First-principles data

CaGeVO₅ (No. 15) | r2SCAN+U | conduction-band effective mass 1.90 m₀
GaBN2 (P-4m2), +2% uniaxial strain along [110] | SCAN (remark: doubtful: the result may have an error that comes from the set-up or the analysis) | conduction-band effective mass 0.45 m₀
NH₄Ho(SO₄)₂·H₂O (No. 14) | DFT-r2SCAN | conduction-band effective mass 0.55 m₀
ordered CdSi₀.₅Ge₀.₅P₀.₅Sb₀.₅As (No. 1) | GLLB-SC | conduction-band effective mass 0.05 m₀
AlNaCs₂Br₆ (No. 225) | DFT-HSE06 | conduction-band effective mass 0.35 m₀
WS8Cl6 (P-1) | r2SCAN+rVV10 | conduction-band effective mass 13.00 m₀
Bi₂Ba₄S (No. 139) | r2SCAN+rVV10 | conduction-band effective mass 0.39 m₀
PdMoN₄H₁₂O₄ (No. 141) | r2SCAN+rVV10 | conduction-band effective mass 1.30 m₀
Bi₄P₂S₃ (No. 164) | DFT (LDA) | conduction-band effective mass 0.13 m₀
InGaS3 (P61), +1% biaxial strain in the (0001) plane | DFT-r2SCAN | conduction-band effective mass 0.26 m₀
TiFe₃Si₂ (No. 164) | SCAN+rVV10 (remark: doubtful) | conduction-band effective mass 2.11 m₀
PbMoO4 (I41/a), at 16 GPa | SCAN | conduction-band effective mass 0.91 m₀